Calculated properties

crystal	space group	method	theoretical minimum direct band gap [eV]
sodium nickel trifluoride (NaNiF3)	No. 62	DFT-HSE06	6.27